Computed values

DFT-PBEsol gives tetragonal Ti2AgH2 in I4/mmm (keeping the Ti2FeH2 lattice) a DOS near EF (about ±0.2 eV) of 0.984 states/eV per atom.
DFT-r2SCAN gives IrPd3Al4 in P4/mmm a DOS near EF (about ±0.2 eV) of 0.263 states/eV per atom.
MS2 gives tetragonal CaTiPd2 in P4/mmm (keeping the CaTiNi2 lattice) a DOS near EF (about ±0.2 eV) of 0.743 states/eV per atom.
DFT (LDA) predicts that hexagonal Ti4C2GeZn in P-6m2 has a DOS near EF (about ±0.2 eV) of 0.526 states/eV per atom.